Calculated properties

HSE12s gives Mo2O3 (space group R-3c) an average DOS within approximately ±0.2 eV of the Fermi level of 0.111 states/eV per atom.

r²SCAN predicts that ordered BaZn2AlSi0.5Ge0.5 (space group Amm2) (ε = -2.25% along [001], all other strain components zero) has an average DOS within approximately ±0.2 eV of the Fermi level of 0.364 states/eV per atom, an E(ε) − E(0) of 3.356 meV/atom and a stress along the uniaxial loading direction (positive for tension) of -2.345 GPa.

r²SCAN gives Nb3O5 (space group Cc) an E_hull of 116 meV/atom, an E_coh of 6.74 eV atom⁻¹ and a density ρ of 6.28 g cm⁻³.

r²SCAN predicts that UCo (space group I213) has a bulk modulus B_0 of 211 GPa.